Task: estimate the DFT (r2SCAN) result for BeCN2(110) surface (space group I-42d, tetragonal) (terminated by N over BeC, from the bulk band edges).
Answer: E_vac − E_CBM 2.2 eV